1. Tl<sub>3</sub>Bi<sub>2</sub>PuTe<sub>6</sub> (C2/m): r2SCAN+rVV10 spacing between the uppermost valence band and the next one of like spin 0.22 eV
2. BaSn<sub>2</sub>Bi<sub>3</sub> (Pmmn): r2SCAN+rVV10 ε″ (interband, 3 eV) 16, ε″ (interband, 5 eV) 5.1